r²SCAN gives hexagonal CaHgSn (P63mc, #186) a unit cell volume of 157.8 Å³ and a number of formula units Z of 2.
GGA-PBEsol predicts that melilite-type Ba2CoSi2O7 has a unit cell volume (Z = 2) of 364.0 Å³.
r2SCAN+rVV10 gives monoclinic Hg3ZrSe2Br6 (C2/c, #15) a unit-cell volume of 1436 Å³, a number of atoms in the cell of 48 and a volume per atom of 29.91 Å³.
r²SCAN predicts that monoclinic Rb2Ba2CeO5 (C2, #5) has a unit cell volume of 405.8 Å³ and a number of formula units Z of 2.